Computed values

Calculations on BaCaS$_{4}$ [P2/c] with DFT-HSE06 yield a formation energy per atom of -1.49 eV per atom. With DFT-r2SCAN, we obtain for Hf$_{2}$Zr$_{3}$ [C2/c] an average volume of hafnium atoms by Bader partitioning of 26.0 Å^3 and an average volume of zirconium atoms by Bader partitioning of 21.1 Å^3. With r2SCAN with HSE06 band edges, we obtain for a N monovacancy in 4H-aluminium nitride [P6$_{3}$mc] (lattice site 2a (0 0 0.31), growth environment most favourable for its incorporation) a defect formation energy at the valence band maximum (q = -3) of 19.41 eV. With DFT-r2SCAN, we obtain for Cu2CdSiS4 [Pmn21] an effective mass of holes in the a direction of 0.59 mₑ, a m$_{h}$* (∥ c) of 2.0 mₑ and a hole effective mass along the b axis of 2.7 mₑ. With r2SCAN+rVV10, we obtain for In$_{4}$Se$_{3}$S$_{2}$ [P2$_{1}$/m] a mass per unit volume of 5.30 g cm⁻³, a formation energy with respect to competing phases of 58 meV per atom and a cohesive energy per atom of 3.40 eV per atom. With DFT-r2SCAN, we obtain for TiCoPt$_{2}$ [P4/mmm] a resistivity–mean free path product along the worst axis of 54.3 ×10⁻¹⁶ Ω m². With r2SCAN+rVV10 shifted to the HSE06 gap, we obtain for monoclinic CsScGeS4 [P2_1/m, No. 11] an index of refraction at 589 nm for light polarized 32° from the c-axis of 2.29, a refractive index along the b axis at 589 nm of 2.34 and a refractive index for 589 nm light polarised at an angle of 13° to the a-axis of 2.45. Calculations on Fe$_{2}$Zn [I4/mmm] with DFT-r2SCAN yield a largest atomic magnetic moment of 2.74 μ_B, a magnetization of 1.62 T, an absolute DOS spin polarization at E$_{F}$ of 48 % and an energy gain of the FM state over the most stable alternative spin configuration of 61.2 meV per magnetic atom. Calculations on Ag$_{2}$PtF$_{6}$ [R$\bar{3}$] with r2SCAN+rVV10 yield a formation energy per atom of -1.45 eV per atom. Calculations on Al substituting for Mg in BaCaMgAsP [Cmc2$_{1}$] with DFT-HSE06 (remark: further charges may be stable) yield a donor level (0/+) above E$_{v}$ of 1.29 eV and a donor level (0/+) below E$_{c}$ of 0.02 eV. Calculations on orpiment (diarsenic trisulfide) (-1.2% axial strain in the [001] direction) with rev-vdW-DF2 yield a hole effective mass (harmonic mean over directions) of 0.761 mₑ, a strain energy of 0.940 meV per atom and a uniaxial tensile stress (negative in compression) of -1.090 GPa. With r2SCAN+rVV10, we obtain for K$_{2}$MnNp$_{2}$Se$_{6}$ [C2/m] an effective mass of holes in the a direction of 8.6 mₑ and a hole effective mass along the b axis of 10 mₑ. With DFT-r2SCAN, we obtain for vanadyl arsenate [Cc] a ratio of bulk to shear moduli (K/G) of 1.42, a longitudinal wave velocity of 5.11 km/s, a sound velocity v$_{T}$ (shear mode) of 3.08 km/s, a Debye-averaged speed of sound of 3.40 km/s, a characteristic Debye temperature Θ of 437 K and a minimum lattice thermal conductivity κ$_{min}$ of 1.2 W/(m K). Calculations on tungsten(IV) oxide [I4/m] with r2SCAN, with faces that a learned potential relaxed and DFT didn't yield an E$_{f}$ (5 nm NP, from slabs relaxed by MLIP, not DFT) of -1.856 eV per atom. With DFT-r2SCAN, we obtain for the Pd$_{3}$Tc/amorphous silica interface (remark: a learned potential made the glass) an effective work function (EWF) of 4.543 eV, a workfunction of the detached gate metal of 4.689 eV and an unrelaxed work of separation of 0.381 J/m2. Calculations on Mg$_{2}$TeO$_{5}$ [C2/c] with DFT-HSE06 yield a theoretical direct band gap of 4.56 eV, a theoretical E$_{g}$^SOC of 4.41 eV and a theoretical lowest direct energy gap with spin–orbit effects of 4.57 eV. Calculations on CoSc$_{7}$Br$_{12}$ [R$\bar{3}$] with r2SCAN+rVV10 yield a single-crystal elastic constant C11 of 58.9 GPa, a single-crystal elastic constant C12 of 16.3 GPa, a single-crystal elastic constant C13 of 13.7 GPa, a single-crystal elastic constant C33 of 59.7 GPa, a single-crystal elastic constant C44 of 18.4 GPa and a single-crystal elastic constant C14 of 2.6 GPa. With DFT-r2SCAN, we obtain for Ca8P5Cl [I-4] an average frequency weighted by the Ca partial VDOS of 172 cm⁻¹, an average frequency weighted by the P partial VDOS of 220 cm⁻¹ and an average frequency weighted by the Cl partial VDOS of 123 cm⁻¹. With DFT-r2SCAN, we obtain for Rb$_{2}$PuSi$_{3}$O$_{9}$ [P6$_{3}$/m] a hole effective density of states (Nv) at 300 K of 8.7e+20 cm⁻³, a spacing between the uppermost valence band and the next one of like spin of 0.00 eV and an energy separation between the spin-up and spin-down valence-band maxima of 1.49 eV. Calculations on RbBaNbO$_{4}$ [P2$_{1}$2$_{1}$2$_{1}$] with DFT-r2SCAN yield a net magnetization of 0.00 μ_B/atom. Calculations on CsHTe [P21/m] with DFT-HSE06 yield a lattice constant a of 5.257 Å, a lattice parameter b of 6.026 Å, a unit-cell parameter c of 7.997 Å, a mass per unit volume of 3.505 g cm⁻³, an average nearest-neighbor distance of 2.269 Å and a conventional unit cell angle β of 102.1 degrees. Calculations on C4H6O4Zn [P21/c] with r2SCAN+rVV10 yield a single-crystal elastic constant C11 of 19.6 GPa, a single-crystal elastic constant C12 of 9.3 GPa, a single-crystal elastic constant C13 of 8.0 GPa, a single-crystal elastic constant C22 of 34.8 GPa, a single-crystal elastic constant C23 of 3.9 GPa and a single-crystal elastic constant C33 of 15.3 GPa. Calculations on rhombohedral ordered Sr0.5Ca0.5YIn2 [R-3m] with DFT-r2SCAN yield a CIELAB lightness of 83, an a* (CIELAB colour) of -2, a color parameter b* of -2 and a colour coordinate C* (CIELAB) of 3. Calculations on BiCu3S3 [P212121] with r2SCAN shifted to the HSE06 gap yield a theoretical optical absorption onset relative to E$_{g}$ of 0.31 eV, a photon energy at which the direct absorption coefficient reaches 10 μm⁻¹ of 2.45 eV, an optical absorption coefficient for vertical transitions at a wavelength of 589 nm of 3.7 per μm and an ideal solar cell efficiency η (thickness L = 0.5 μm, direct absorption) of 19.2 %.